[r2SCAN] MnNaP (P4/nmm, #129): heat of formation = -0.71 eV atom⁻¹
[r2SCAN] PbMg3Se4 (Pm-3m, #221) (remark: doubtful: it includes the strain energy of another functional's geometry): heat of formation = -1.14 eV atom⁻¹
[r2SCAN] Fe4VMgSi2 (P4/mmm, #123): heat of formation = -0.14 eV atom⁻¹
[r2SCAN] Pb2GeS4 (C2/c, #15): heat of formation = -0.51 eV atom⁻¹
[r²SCAN+rVV10] NiMg2BaH8 (R-3m, #166): heat of formation = -0.34 eV atom⁻¹
[PBEsol] Hf2PbCs2O6 (I4/mmm, #139): heat of formation = -2.49 eV atom⁻¹
[r2SCAN] Mg3Li4B2 (P-6m2, #187), spin polarization neglected: heat of formation = -0.08 eV atom⁻¹
[PBE] CoNiGeSi (Pm), 2 + 2 superlattice: heat of formation = -0.39 eV atom⁻¹
[r2SCAN] TiCoGeH (P4/nmm): heat of formation = -0.37 eV atom⁻¹
[r²SCAN+rVV10] Sn2GeBr6 (C2/m, #12): heat of formation = -0.74 eV atom⁻¹
[r2SCAN] Cd3YCsTe5 (R3m, #160): heat of formation = -0.99 eV atom⁻¹
[r2SCAN] Ba3AsN (Pnma): heat of formation = -1.00 eV atom⁻¹